Calculations on ordered CdAs0.75P1.25 (space group P1, no. 1) with PET-OMat-S+D3(BJ) (machine-learned potential) yield a volume of the unit cell of 295.4 Å³ and a number of atoms in the cell of 12.